[r²SCAN+rVV10 and r²SCAN] LaSrPSe (R3m): α_e = 1.11, electron-polaron binding energy E_b = 35 meV, polaron-renormalized electron effective mass = 0.49 mₑ, α_h = 1.50, h⁺ polaron binding energy = 47 meV, polaron mass for holes = 1.1 mₑ
[r²SCAN+rVV10] K2Ca6As (P-3m1): average volume per atom = 46.4 Å^3/atom
[HSEsol] CuMoNbTi (F4̄3m): theoretical bandgap = 0.00 eV
[DFT-HSE06] Ti₃Sm₂BaO₁₀ (Cmcm) (remark: 4f levels left out): theoretical bandgap = 3.54 eV
[DFT-r2SCAN] La8MgCu2 (C2/m): mean Bader atomic volume of lanthanum = 31.8 Å3, mean Bader atomic volume of magnesium = 32.2 Å3, mean Bader atomic volume of copper = 29.4 Å3
[DFT-r2SCAN] BaCaGa4O8 (Imm2), (100) surface, ending in BaCaO2 over O, from the bulk band edges: surface ionization potential = 5.74 eV
[DFT (LDA)] CrWN2 (R3m), spins up-up-down (remark: doubtful: it includes the strain energy of another functional's geometry): total energy with respect to the solution started from parallel spins = -35.53 meV per Cr atom
[DFT-r2SCAN] Mo₆WNb (P4/mmm): lightness (L*) = 81, a* value = 1, yellowness (b*) = -1, C* = 1